| Formula | Space group | Case | Method | Remark | Result |
|---|---|---|---|---|---|
| monoclinic Co19Si8B4 | #5 | - | r²SCAN | - | bulk modulus 236 GPa |
| orthorhombic ordered Ge0.25Si0.75O2 | #47 | - | r²SCAN | - | lowest optical phonon at the zone centre (negative if imaginary) 203.3 cm⁻¹; mean lattice thermal conductivity at 300 K 50.06 W/(m K); mean lattice thermal conductivity at 300 K with a single isotope of each element 51.95 W/(m K) |
| Nb3Si4C7 | R3m | - | SevenNet-0 (machine-learned potential) | without LO-TO splitting | top optical phonon 823 cm⁻¹ |
| hexagonal BaZnOTe | #186 | - | r²SCAN+rVV10 | - | electron density of states mass 0.26 m_e; effective density of conduction states at 300 K 3.3e+18 per cm³; distance to the next conduction band 0.14 eV; hole mass 0.66 m_e; hole density of states mass 1.2 m_e; effective density of valence states at 300 K 3.4e+19 per cm³ |
| orthorhombic ZrP2S6 | #43 | - | r²SCAN+rVV10 | - | field gradient Vzz (Zr) -2.94 ×10²¹ V/m²; field gradient's asymmetry (Zr) 0.90; quadrupole coupling size (Zr) 12.5 MHz; highest NQR line (Zr) 3.36 MHz; field gradient Vzz (P) 0.59 ×10²¹ V/m²; field gradient's asymmetry (P) 0.74 |
| K3Fe2Cl9 | P-3m1 | - | HSE06 | - | calculated least direct gap 2.98 eV |
| orthorhombic W2RuCo5 | #38 | -3% uniaxial strain along [010] | r²SCAN | - | longest distance from W to its first shell of neighbours 2.640 Å; mean transverse strain 0.806 % |
| tetragonal ScZr2Ni2(100) surface | #127 | 14.5 Å film | r²SCAN+rVV10 | - | surface energy 2.0 J/m² |